First-principles data

Crystal & Space group & Case & Theory & Band gap of the r2SCAN starting point for G0W0 [eV] \\
\hline
lithium nickel oxide (LiNiO$_2$) & P2$_1$/c & start: r²SCAN & DFT (r²SCAN) & 0.45 \\
BeFe$_2$(SO$_4$)F$_4$ & Amm2 & start: r²SCAN & DFT (r²SCAN) & 1.16 \\